Formula  Symmetry  Theory  Remark  Result
MgB7(011)/AlWO4(20-1) stack  -  r²SCAN+rVV10 with HSE06 band edges  -  valence offset (film less substrate) 0.888 eV; conduction offset (film less substrate) 0.711 eV
C6HN2OS4  #43  r²SCAN+rVV10  -  field gradient Vzz (H) 2.91 ×10²¹ V/m²; field gradient's asymmetry (H) 0.11; quadrupole coupling size (H) 0.201 MHz; highest NQR line (H) 0.156 MHz; field gradient Vzz (O) -15.5 ×10²¹ V/m²; field gradient's asymmetry (O) 0.21
KLiBaZnF6  #216  r2SCAN meta-GGA  -  bulk modulus 71 GPa
Al5P3S3  Pmm2  r2SCAN meta-GGA  signs depend on the cell's orientation  piezoelectric strain coefficient (d15) -1.8 pC/N; piezoelectric strain coefficient (d24) -7.0 pC/N; piezoelectric strain coefficient (d31) 0.1 pC/N; piezoelectric strain coefficient (d32) -0.8 pC/N; piezoelectric strain coefficient (d33) 0.5 pC/N
C30H30N4O8  P-1  r²SCAN+rVV10 shifted to the HSE06 gap  -  calculated onset above band gap 0.01 eV; onset of direct absorption at 10 per μm 3.82 eV; direct absorption at 589 nm 0.00 per μm; efficiency of an ideal solar cell 0.5 μm thick by direct absorption 9.3 %
2D heterostructure arsenene/SnSe2  -  r²SCAN+rVV10 with HSE06 band edges  this method failed a lab check: barrier for holes  hole barrier from the lower sheet into the upper -0.812 eV
LaFeAl4  #51  r2SCAN meta-GGA  -  elastic constant (C44) 70.6 GPa; elastic constant (C55) 47.3 GPa; elastic constant (C66) 86.5 GPa
K2Pt3SnSe6  #164  HSE06 hybrid DFT  -  calculated least direct gap 1.99 eV